Calculated properties

According to vdW-DF3-opt1, SnIrSc [#216] has a conventional cell volume (12 atoms) of 250.6 Å³ and a volume per atom of 20.88 Å³.